DFT results

formula	space group	system	functional	surface energy σ [J/m²]
tetragonal MgAl₂Te₄	I4̄, No. 82	(1 0 1) face	DFT (r2SCAN)	0.47